Compound; Symmetry; Method; Enthalpy of formation [eV per atom]
CrSbSe; No. 198; r2SCAN; -0.41
FeCoNi3Pt3; C2/m; HSE06; -0.45